{"formula": "TaW3S4Se4", "sg": "Imm2", "case": "-2.4% biaxial strain in the (010) plane", "xc": "HISS", "computed band gap [eV]": 0.00}
{"formula": "CsCuTe4", "sg": "P213", "xc": "r2SCAN+rVV10", "computed band gap [eV]": 0.93}
{"formula": "Rb2GeF4Br2", "sg": "I4/mmm", "xc": "hybrid DFT (HSE06)", "computed band gap [eV]": 5.30}
{"formula": "KPuF4", "sg": "P4/mmm", "xc": "DFT (r2SCAN)", "computed band gap [eV]": 0.60}